Computed values

Q: What does r2SCAN give for Ga2Al2BSb5 (R3m)?
A: The cell volume (hexagonal axes, Z = 3) is 810.0 Å³ and the volume per atom is 27.00 Å³.